DFT results

crystal, space group, method, remark, result
AgYSi, "P-62m, No. 189", HSE06 + spin-orbit coupling, -, undoped Seebeck coefficient (300 K) -22 μV/K; undoped Seebeck coefficient (600 K) -21 μV/K; undoped Seebeck coefficient (900 K) -13 μV/K
Ca2Sr2As2O, "I4/mmm, No. 139", HSE06 + spin-orbit coupling, -, undoped Seebeck coefficient (900 K) -388 μV/K
ZnMoN2, P63mc, r2SCAN + spin-orbit coupling, "The undoped crystal's own electrons and holes change the coefficient by 10 μV/K or more up to 10¹⁹ per cm³ at 300 K, up to 10²⁰ at 600 K and up to 10²⁰ at 900 K, and the second set's often at heavier doping and lower temperature too. Those values, of which some even have their sign reversed, hang on the gap, and on giving electrons and holes the same relaxation time. r2SCAN usually makes a gap too narrow. HSE06 gives these bands a gap of 0.53 eV", undoped Seebeck coefficient (300 K) -94 μV/K; undoped Seebeck coefficient (600 K) -97 μV/K; undoped Seebeck coefficient (900 K) -92 μV/K
Al2Ca3P4, "C2/c, No. 15", HSE06 + spin-orbit coupling, -, undoped Seebeck coefficient (900 K) 286 μV/K
In2F3, "C2/m, No. 12", r2SCAN + spin-orbit coupling, -, undoped Seebeck coefficient (600 K) -187 μV/K; undoped Seebeck coefficient (900 K) -135 μV/K
Al2CaGe2, "P-3m1, No. 164", r2SCAN + spin-orbit coupling, "The undoped crystal's own electrons and holes change the coefficient by 10 μV/K or more up to 10²⁰ per cm³ at 300 K, up to 10²⁰ at 600 K and up to 10²⁰ at 900 K, and the second set's often at heavier doping and lower temperature too. Those values, of which some even have their sign reversed, hang on the overlap, and on giving electrons and holes the same relaxation time. r2SCAN can close a real gap. HSE06 gives these bands no gap", "undoped Seebeck coefficient (a, 300 K) -65 μV/K; undoped Seebeck coefficient (a, 600 K) -89 μV/K; undoped Seebeck coefficient (a, 900 K) -98 μV/K; undoped Seebeck coefficient (c, 300 K) 33 μV/K; undoped Seebeck coefficient (c, 600 K) 63 μV/K; undoped Seebeck coefficient (c, 900 K) 75 μV/K"
ScCuSrSe3, "P2_1/m, No. 11", HSE06 + spin-orbit coupling, -, "undoped Seebeck coefficient (best conducting, 600 K) -28 μV/K; undoped Seebeck coefficient (best conducting, 900 K) -45 μV/K; undoped Seebeck coefficient (second, 600 K) -948 μV/K; undoped Seebeck coefficient (second, 900 K) -695 μV/K; undoped Seebeck coefficient (third, 600 K) 976 μV/K; undoped Seebeck coefficient (third, 900 K) 759 μV/K"
C6H4Cu2N4S2, P21/c, r2SCAN + spin-orbit coupling, "The undoped crystal's own electrons and holes change the coefficient by 10 μV/K or more up to 10¹⁹ per cm³ at 900 K, and the second set's often at heavier doping and lower temperature too. Those values hang on the gap, and on giving electrons and holes the same relaxation time. r2SCAN usually makes a gap too narrow. HSE06 gives these bands a gap of 2.05 eV", undoped Seebeck coefficient (600 K) 504 μV/K; undoped Seebeck coefficient (900 K) 416 μV/K